First-principles data

Formula	Symmetry	System	Method	Remark	Result
Ti3ZnAl	C2/c, No. 15	point defect Hg_Al, 1 out of 6	PBEsol	-	electronic DOS in a window of about ±0.4 eV centered on the Fermi energy 0.949 states/eV per atom
Sr2AgZn4Si3	P-4m2, No. 115	-	r2SCAN	-	11 component of the elastic stiffness tensor in Voigt notation 123 GPa; 12 component of the elastic stiffness tensor in Voigt notation 31.2 GPa; 13 component of the elastic stiffness tensor in Voigt notation 51.1 GPa; 33 component of the elastic stiffness tensor in Voigt notation 126 GPa; 44 component of the elastic stiffness tensor in Voigt notation 40.6 GPa; 66 component of the elastic stiffness tensor in Voigt notation 36.3 GPa
Sr2Mn3As2O2	I4/mmm, No. 139	(100) slab, 7.8 Å thick layer	PBEsol	-	surface energy 1.22 J/m2
Ti8AlSb2	C2/m, No. 12	-	r2SCAN	-	product of resistivity and electron mean free path along the least favourable axis 52.0 ×10⁻¹⁶ Ω m²
Si(CN2)2	Pn-3m	neutral C vacancy, C-rich	r2SCAN	-	formation energy before geometry optimization 8.37 eV; total magnetic moment change ΔM 2 μ_B
Rh5GaB2	Immm, No. 71	-	r2SCAN	-	modulus of the boron nuclear quadrupole coupling e²Qq/h 0.360 MHz; B NQR frequency ν_NQR (highest line) 0.180 MHz
ordered Ba0.5Ca0.5CuP	P-3m1, No. 164	-	HSE06	without LO-TO splitting	highest phonon wavenumber at q = 0 (without LO–TO splitting) 259 cm^-1
Ca2MnNbO6	P21/c, No. 14	-	r2SCAN+U	-	m_e* (2° from c*) 0.40 mₑ; electron mass parallel to the b-axis 0.87 mₑ; conduction-band effective mass at 2° from the a axis 0.93 mₑ